DFT results

- Bi1 Li1 Pd1 (F-43m): DFT (r2SCAN) conventional cell volume 253.3 Å³, number of atoms in the cell 12
- Ba3 S2 Te1 (Immm): r2SCAN+rVV10 volume of the unit cell (12 atoms) 433.2 Å³
- FeCo2Al4 (I4/mmm): DFT (r2SCAN) conventional cell volume 182.3 Å³, number of formula units Z 2
- Cd2 Hf1 O6 Pb1 (P21/c): DFT (r2SCAN) unit cell volume 257.2 Å³, number of atoms in the cell 20
- P4 Sb1 Sc5 (Immm): DFT (LDA) volume of the conventional unit cell (20 atoms) 376.1 Å³, volume per atom 18.81 Å³
- Cs2PbCl2IBr (Fmm2): optB88-vdW cell volume V (Z = 4) 1149 Å³
- LiCaF3 (Pnma): DFT (r2SCAN) unit cell volume (20 atoms) 216.2 Å³, volume per atom 10.81 Å³
- Hf5 Mn4 Ru1 (P4/mmm): MACE-MPA-0 (machine-learned potential) unit cell volume (Z = 1) 161.7 Å³
- C1 Ti4 (R3m): DFT (r2SCAN) cell volume (hexagonal axes) 3590 Å³, number of atoms in the cell 240, volume per atom 14.96 Å³
- As1 Ba1 S3 (P21/c): DFT (r2SCAN) unit cell volume (Z = 4) 561.8 Å³
- NaNi2AlO6 (Cc): r2SCAN+U+rVV10 cell volume 446.0 Å³, number of formula units Z 4
- Mg1 O5 V2 (Cmcm): PET-OMat-S (machine-learned potential) unit cell volume (Z = 4) 424.6 Å³
- RuAl2 (Fddd): DFT (r2SCAN) cell volume V 329.5 Å³, number of atoms in the cell 24, volume per atom 13.73 Å³
- PbTe (lead monotelluride) (P63/mmc): PET-OMat-S (machine-learned potential) unit cell volume (Z = 2) 175.1 Å³
- L12 PtFe3 (Pm-3m): CHGNet 0.3.0 (machine-learned potential) volume of the conventional unit cell 52.00 Å³, number of atoms in the cell 4, volume per atom 13.00 Å³
- Hf1 Si1 Te4 (Cmc21): vdW-DF-cx unit cell volume (24 atoms) 668.2 Å³
- Ba5O(O2)3(OH)2 (P1): DFT (r2SCAN) unit-cell volume 255.5 Å³, number of atoms in the cell 16
- Hf2 In1 N1 (R3m): DFT (r2SCAN) cell volume (hexagonal axes) 201.2 Å³, number of atoms in the cell 12, volume per atom 16.77 Å³
- Mn1 Rb1 Te2 (I-4m2): DFT (r2SCAN) unit cell volume 284.2 Å³, number of formula units Z 2
- Na2HfCl4Br2 (C2/m): DFT-PBEsol unit cell volume 514.4 Å³, number of formula units Z 2, volume per atom 28.58 Å³
- Al4GaAs5 (Cm): DFT (r2SCAN) cell volume V (20 atoms) 456.8 Å³
- Ga1 Ti3 (Pm-3m): DFT (r2SCAN) unit cell volume (Z = 1) 64.32 Å³, volume per atom 16.08 Å³
- Cs2 F6 S1 (P-3m1): r2SCAN+rVV10 unit cell volume 159.2 Å³, number of atoms in the cell 9
- V4MoMn3 (P4/mmm): DFT (r2SCAN) volume of the unit cell (8 atoms) 108.4 Å³
- Ni2 Ti1 (Fd-3m): EAM (force field) conventional cell volume (24 atoms) 308.5 Å³
- Hf1 O6 Si1 Zr1 (C2/c): DFT-PBE cell volume V (36 atoms) 436.3 Å³, volume per atom 12.12 Å³
- Ag2 Ba1 F8 Ti1 (P2/m): DFT-PBEsol cell volume V 188.4 Å³, number of formula units Z 1
- TmPdAl (Pnma): DFT (r2SCAN) unit-cell volume (12 atoms) 229.0 Å³
- Mg3As2 (trimagnesium diarsenide) (Pn-3m): SevenNet-0 (machine-learned potential) cell volume (Z = 2) 240.8 Å³, volume per atom 24.08 Å³
- Hg1 Pd5 (Cmmm): DFT (r2SCAN) volume of the conventional unit cell 188.5 Å³, number of atoms in the cell 12, volume per atom 15.71 Å³
- Ge2 Mg1 O6 Zn1 (R3): DFT-PBE volume of the unit cell (hexagonal axes) 306.4 Å³, number of formula units Z 3, volume per atom 10.21 Å³
- Heusler LiAg2Sn (Fm-3m): DFT (r2SCAN) unit cell volume (16 atoms) 290.2 Å³, volume per atom 18.13 Å³